Calculated properties

DFT-LDA run on H4SnNCl3 (space group R3), at 3 GPa finished: minimum optical phonon frequency ω_min at the Γ point (imaginary modes negative) = 52.95 cm-1
r2SCAN meta-GGA run on Sr2Ir2Ga2B (space group C2/m) finished: computed band-gap energy (incl. SOC) = 0.00 eV
r²SCAN+rVV10 run on monoclinic Rb2MgThSe4 (space group P2/m) finished: DOS effective mass m_d* of the conduction band = 1.1 m₀, conduction band effective density of states N_c at 300 K = 2.9e+19 cm^-3, spacing of the two lowest CBs = 0.81 eV, hole mass = 1.4 m₀, hole density-of-states effective mass = 2.4 m₀, effective valence band density of states (300 K) = 9.5e+19 cm^-3
r²SCAN+rVV10 run on amorphous Ge40Sb9Te51 (remark: a learned potential made the glass; this method failed its lab check; its conductivities tend to be low) finished: thermal conductivity at 300 K from Allen-Feldman theory = 0.174 W m-1 K-1, thermal diffusivity α at 300 K = 0.134 mm²/s